Simulation summary

orthorhombic InSbSe in Pnma (temperature: 600, bands: hse06, carriers: holes, doping: 19) was studied in AMSET without the carriers' screening of phonons (r2SCAN's bands fitted to HSE06's, with spin-orbit coupling), where its Seebeck coefficient with 10¹⁹ holes per cm³ at 600 K by AMSET equals 393 μV/K, its peak power factor with holes at 600 K by AMSET equals 8.3 μW/(cm K²), its peak power factor with holes at 600 K by AMSET along the best axis equals 11.1 μW/(cm K²), its ratio of the best axis's peak power factor with holes at 600 K by AMSET to the worst axis's at that doping equals 2.4 and its peak figure of merit with holes at 600 K for an assumed lattice equals 0.39.